AuCr2GaO4 (space group #12); SevenNet-0 (machine-learned potential) (remark: not the ground state); volume of the unit cell (16 atoms) 191.8 Å³; volume per atom 11.99 Å³
Sc2NiSn6 (space group #65); r²SCAN; volume of the unit cell (Z = 2) 403.4 Å³; volume per atom 22.41 Å³
PbFCl-type lanthanum oxychloride; r²SCAN+D4; volume of the unit cell (6 atoms) 116.7 Å³
BaLaPd2As2 (space group #164); r²SCAN; volume of the unit cell 146.0 Å³; number of atoms in the cell 6
MgInF5 (space group #71); MS2; volume of the unit cell (Z = 2) 193.2 Å³
YNi4Pt8 (space group #139); r²SCAN; volume of the unit cell (Z = 2) 387.7 Å³
AlAsO3 (aluminum arsenite) (space group #148); r²SCAN+D4; volume of the unit cell (hexagonal axes) 371.4 Å³; number of formula units Z 6; volume per atom 12.38 Å³
La4Zn3O9 (space group Pnma); r²SCAN+U; volume of the unit cell 890.2 Å³; number of formula units Z 4; volume per atom 13.91 Å³
LaGaAs (space group I-4m2); PBE+D3(BJ); volume of the unit cell 280.1 Å³; number of atoms in the cell 12
CeNI (space group #129); r²SCAN+D3(BJ); volume of the unit cell 147.3 Å³; number of atoms in the cell 6; volume per atom 24.55 Å³
CoNi2ZnGe (space group #160); r²SCAN; volume of the unit cell (hexagonal axes, 30 atoms) 349.5 Å³; volume per atom 11.65 Å³
WN (space group P63/mmc); r²SCAN; volume of the unit cell 80.68 Å³; number of atoms in the cell 8
Mg2TaN3 (space group C2/m); HSE; volume of the unit cell 248.4 Å³; number of formula units Z 4
Sr3SnS (space group #221); HSE; volume of the unit cell 179.2 Å³; number of formula units Z 1
USnTe4 (space group #36); r²SCAN+rVV10; volume of the unit cell (24 atoms) 784.1 Å³
KBa3SbTe2 (space group #9); r²SCAN+rVV10; volume of the unit cell (Z = 4) 1130 Å³